Q: What does r2SCAN meta-GGA give for Cr2FeB2 (Immm)?
A: The Cr 3d partial density of states at the Fermi level per eV per Cr atom is 0.62, the Fe 3d partial density of states at the Fermi level per eV per Fe atom is 0.61 and the B 2p partial density of states at the Fermi level per eV per B atom is 0.067.

Q: What does MVS give for TaGe (P63/mmc)?
A: The density of states within about 0.2 eV of the Fermi energy is 0.437 states/eV per atom and the mean Fermi velocity ⟨vF⟩ is 6.323 10⁵ m/s.